First-principles data

crystal & space group & system & theory & remark & result \\
\hline
Ga₂HfMn & P4/mmm, No. 123 & - & r2SCAN meta-GGA & - & colour CIELAB (L*) 77; colour CIELAB (a*) 0.00; colour CIELAB (b*) 2; colour CIELAB (C*) 2 \\
ordered Ge₀.₅Si₀.₅S₂ & I4̄, No. 82 & - & DFT-LDA & doubtful & hole mass (harmonic mean over directions) 1.009 m_e \\
F₆GaSc & R3̄, No. 148 & - & PET-MAD-S 1.6 (machine-learned potential) & - & formation energy -3.60 eV/atom \\
Sc4MoSi3 & I4/mcm & - & r2SCAN meta-GGA & - & quadrupole coupling size (Mo) 4.07 MHz; highest NQR line (Mo) 1.22 MHz \\
Ba₃Ga₁₀GeO₂₀ (100) surface & C2/m, No. 12 & terminated by 2 O over Ba & r2SCAN meta-GGA & - & outer atoms move out from slab middle (O) -0.43 Å \\
La3MgPd12 & P4/mmm & - & r2SCAN meta-GGA & - & permittivity at 633 nm (ε1) 12; permittivity at 633 nm (ε2) 17 \\
Ba₄PdSi₃ & Pmm2, No. 25 & - & r2SCAN meta-GGA & - & wavelength (dip in reflectance) 480 nm; reflectance (dip in reflectance) 39 % \\
hexagonal PtSb(101̄0) on NaCl-type KH(100) & - & - & r2SCAN+rVV10 & this method failed a lab check: work of separation & work of separation 0.382 J/m² \\